Compound, Space group, Method, Result
monoclinic Al2Se3 (aluminum selenide), #9, r2SCAN+rVV10, hole effective mass at 8 degrees from the direction perpendicular to the ab plane 0.67 m_e; hole effective mass mh* at 8° from [100] 5.1 m_e; hole effective mass along the b axis 8.2 m_e
triclinic Zr2ON2, #1, DFT (r2SCAN), hole eff. mass (19° from [011]) 1.0 m_e; hole mass 26° off the c-axis 2.1 m_e; hole eff. mass (22° from [110]) 3.4 m_e
tetragonal YBi2O4Cl, #123, DFT (r2SCAN), effective hole mass parallel to the ab plane 0.95 m_e; mh* (∥ c) 1.4 m_e
triclinic C17H10N2O4, #2, r2SCAN+rVV10, hole effective mass mh* at 15° from [100] 4.6 m_e; hole eff. mass (17° from [101]) 5.5 m_e; effective hole mass at 8 degrees from the direction perpendicular to the a–c plane 36 m_e
orthorhombic SrNb6O16, #38, DFT (r2SCAN), hole effective mass along [100] 1.3 m_e; mh* (∥ c) 7.6 m_e; hole effective mass along the b axis 8.5 m_e
monoclinic Cs3Er2YS6, #12, r2SCAN+rVV10, hole effective mass along the b axis 0.70 m_e; hole effective mass along [100] 0.70 m_e; effective hole mass along the ab-plane normal 4.9 m_e
trigonal Nb3SeI6Br, #156, r2SCAN+rVV10, effective hole mass parallel to the ab plane 5.1 m_e; mh* (∥ c) 4.3 m_e
tetragonal Zn2SiSe4, #121, DFT (r2SCAN), effective hole mass parallel to the ab plane 1.2 m_e; mh* (∥ c) 0.64 m_e
monoclinic C23H15BrO, #4, r2SCAN+rVV10, hole effective mass along the b axis 1.8 m_e; hole eff. mass (3° from [101]) 1.9 m_e; hole eff. mass (10° from [10−1]) 8.8 m_e
monoclinic MgMnAu2O6, #15, r2SCAN+U, hole effective mass mh* at 10° from [100] 17 m_e; hole effective mass along the b axis 20 m_e
rhombohedral RbPmSe2, #166, r2SCAN+rVV10, effective hole mass parallel to the ab plane 0.53 m_e; mh* (∥ c) 3.1 m_e
C4H8Cl2O, C2/c, r2SCAN+rVV10, hole effective mass along the b axis 6.2 m_e; effective mass of holes at 18° to the bc-plane normal 16 m_e
monoclinic CaLaMnNbO6, #7, r2SCAN+U, hole effective mass mh* at 6° from [100] 4.0 m_e; hole effective mass at 6 degrees from the direction perpendicular to the ab plane 5.9 m_e; hole effective mass along the b axis 11 m_e
ZrCuSiAs-type LaMnAsO, #129, DFT (r2SCAN), effective hole mass parallel to the ab plane 0.49 m_e; mh* (∥ c) 13 m_e
Rb2PrGdO4, P-3m1, DFT (r2SCAN), effective hole mass parallel to the ab plane 4.7 m_e
triclinic C10H5BrO3, #2, r2SCAN+rVV10, hole effective mass at 29° from the b axis 5.0 m_e; hole eff. mass (23° from [11−1]) 7.0 m_e; hole eff. mass (6° from [1−11]) 29 m_e
monoclinic Tl3PmEr2Se6, #12, r2SCAN+rVV10, effective hole mass along the ab-plane normal 0.16 m_e; hole effective mass along [100] 0.44 m_e; hole effective mass along the b axis 0.44 m_e
tetragonal NiGaRhO4, #91, r2SCAN+U, effective hole mass parallel to the ab plane 2.5 m_e; mh* (∥ c) 3.1 m_e
SrNi2TeO6, R3, r2SCAN+U, effective hole mass parallel to the ab plane 42 m_e
hexagonal BaGeSi3O9, #188, DFT (r2SCAN), effective hole mass parallel to the ab plane 6.2 m_e; mh* (∥ c) 1.4 m_e
orthorhombic Sr4FeSbO8, #65, r2SCAN+U, hole effective mass along the b axis 5.9 m_e; hole effective mass along [100] 6.2 m_e; mh* (∥ c) 8.7 m_e
orthorhombic SrMg2NiF8, #65, r2SCAN+U, hole effective mass along the b axis 15 m_e; hole effective mass along [100] 16 m_e
Zn9Mn3(PO4)8, P-1, r2SCAN+U, hole effective mass along [100] 19 m_e; hole eff. mass (17° from [01−1]) 44 m_e
orthorhombic Y2(CN2)NBr, #65, DFT (r2SCAN), mh* (∥ c) 0.65 m_e; hole effective mass along the b axis 3.5 m_e; hole effective mass along [100] 4.0 m_e
orthorhombic UTiF6, #71, r2SCAN+U, hole effective mass along [100] 21 m_e; hole effective mass along the b axis 24 m_e; mh* (∥ c) 30 m_e
RbKReH9, Pnma, DFT (r2SCAN), hole effective mass along the b axis 9.6 m_e; mh* (∥ c) 13 m_e; hole effective mass along [100] 17 m_e
rhombohedral K2NaVI6, #148, r2SCAN+U+rVV10, effective hole mass parallel to the ab plane 2.8 m_e; mh* (∥ c) 0.53 m_e
monoclinic Na2DyBiSe4, #10, r2SCAN+rVV10, hole effective mass mh* at 9° from [100] 0.25 m_e; hole effective mass perpendicular to that direction 1.2 m_e
monoclinic NaCa2PbCl8, #10, r2SCAN+rVV10, hole effective mass along [10−1] 3.8 m_e; hole effective mass along the b axis 6.5 m_e; hole eff. mass (2° from [101]) 11 m_e
monoclinic Na3ScCr2Te6, #12, r2SCAN+rVV10, hole effective mass along the b axis 0.41 m_e; hole effective mass along [100] 0.42 m_e; effective hole mass along the ab-plane normal 28 m_e
CaLa2Se4, I-42d, r2SCAN+rVV10, effective hole mass parallel to the ab plane 0.76 m_e; mh* (∥ c) 1.2 m_e
monoclinic Ho4TiO4Se4, #12, DFT (r2SCAN), hole effective mass along the b axis 0.24 m_e; hole effective mass along [100] 1.4 m_e; effective hole mass along the ab-plane normal 10 m_e